Simulation summary

In₂AlN₃ (indium aluminum nitride) (I4̄m2) by DFT-PBEsol => lowest optical phonon at the zone centre (negative if imaginary) 103.8 cm⁻¹, mean lattice thermal conductivity at 300 K 70.48 W/(m K), lattice thermal conductivity across the c axis at 300 K 81.45 W/(m K), mean lattice thermal conductivity at 300 K with a single isotope of each element 71.06 W/(m K)
alpha-molybdenum diboride, P = 20 GPa by PET-OMAD-S (machine-learned potential) => lowest optical phonon at the zone centre (negative if imaginary) 367.8 cm⁻¹